Ba6 Ca2 Ir3 O18 Ru1 (space group Cm, monoclinic) by r²SCAN -> sizes of spin moments (with spin-orbit coupling, Ru) 1.36 μB
Ag2 B1 S4 Sb1 (space group Pmn21, orthorhombic) by r²SCAN -> hole mass (along c) 0.66 m_e, hole mass (along b) 0.74 m_e, hole mass (along a) 1.3 m_e